compound  space group  case  theory  remark  result
delafossite AgScO2  R-3m  Cl on O's site, in equilibrium with the phases into which the crystal would decompose  r²SCAN with HSE06 band edges  further charges may be stable  formation energy at the VBM for charge state -1 7.33 eV
KBi2CuS4  Cmc21  H_i, at the allowed chemical potentials that minimize its formation energy  r²SCAN with HSE06 band edges  further charges may be stable  formation energy at the VBM for charge state +1 0.13 eV; formation energy at the VBM for charge state -1 3.01 eV
Cd3BeSe4  P-43m  V_Be, at the allowed chemical potentials that minimize its formation energy  r²SCAN+rVV10 with HSE06 band edges  -  formation energy at the VBM for charge state +4 2.09 eV; formation energy at the VBM for charge state +3 1.49 eV; formation energy at the VBM for charge state +2 1.32 eV; formation energy at the VBM for charge state +1 2.28 eV; formation energy at the VBM for charge state 0 2.20 eV; formation energy at the VBM for charge state -1 2.43 eV
pyrite-type ruthenium disulfide  -  O_S, at the allowed chemical potentials that minimize its formation energy  r²SCAN with HSE06 band edges  -  formation energy at the VBM for charge state +2 0.61 eV; formation energy at the VBM for charge state 0 1.02 eV; formation energy at the VBM for charge state -1 3.36 eV
In2Ti2O7  C2/m  In_i, at the allowed chemical potentials that minimize its formation energy  r²SCAN with HSE06 band edges  -  formation energy at the VBM for charge state +3 -6.94 eV; formation energy at the VBM for charge state +2 -3.36 eV; formation energy at the VBM for charge state +1 -0.30 eV; formation energy at the VBM for charge state 0 3.86 eV; formation energy at the VBM for charge state -1 8.07 eV
Sr2ZrO4  Pbam  Zr_Sr, at the allowed chemical potentials that minimize its formation energy  r²SCAN with HSE06 band edges  further charges may be stable  formation energy at the VBM for charge state +2 -7.03 eV; formation energy at the VBM for charge state +1 -2.64 eV; formation energy at the VBM for charge state 0 2.37 eV
Sr2ZnN2  I4/mmm  N_Zn, at the allowed chemical potentials that minimize its formation energy  r²SCAN with HSE06 band edges  further charges may be stable  formation energy at the VBM for charge state +2 0.40 eV; formation energy at the VBM for charge state +1 0.85 eV
SrSiO3  Pm-3m  C on O's site, in the growth that favours it most  r²SCAN with HSE06 band edges  further charges may be stable  formation energy at the VBM for charge state +4 -4.15 eV; formation energy at the VBM for charge state +1 2.50 eV; formation energy at the VBM for charge state 0 3.97 eV; formation energy at the VBM for charge state -1 7.53 eV; formation energy at the VBM for charge state -2 11.95 eV
SrSc2F8  C2/m  F vacancy, site 4i at 0.39 0 0.22, in the growth that favours it most  r²SCAN with HSE06 band edges  -  formation energy at the VBM for charge state +1 -6.53 eV; formation energy at the VBM for charge state 0 0.51 eV
MgZn7O8  P3m1  Al_Zn, Wyckoff position 3d (0.83, 0.17, 0.5), growth conditions most favorable for the defect  r²SCAN with HSE06 band edges  further charges may be stable  formation energy at the VBM for charge state +1 -2.41 eV
cadmium telluride  -  Li_Cd, at the allowed chemical potentials that minimize its formation energy  r²SCAN+rVV10 with HSE06 band edges  -  formation energy at the VBM for charge state +1 1.30 eV; formation energy at the VBM for charge state 0 0.90 eV; formation energy at the VBM for charge state -1 0.98 eV
Li8TaNb7O24  R3  Li_Ta, at the allowed chemical potentials that minimize its formation energy  r²SCAN with HSE06 band edges  -  formation energy at the VBM for charge state +3 1.93 eV; formation energy at the VBM for charge state +2 2.81 eV; formation energy at the VBM for charge state +1 3.95 eV; formation energy at the VBM for charge state 0 5.60 eV; formation energy at the VBM for charge state -1 7.38 eV